Calculated properties

| compound | space group | theory | result |
|---|---|---|---|
| Aea2 Si2CN4(100) on Ia-3 Sc2O3(100) | - | r2SCAN+rVV10 with HSE06 band edges | valence offset (film less substrate) 0.339 eV; conduction offset (film less substrate) 0.422 eV |
| Zr$_7$Ni$_{10}$ | Cmce, no. 64 | r²SCAN | elastic constant (C11) 211 GPa; elastic constant (C12) 127 GPa; elastic constant (C13) 130 GPa; elastic constant (C22) 208 GPa; elastic constant (C23) 140 GPa; elastic constant (C33) 207 GPa |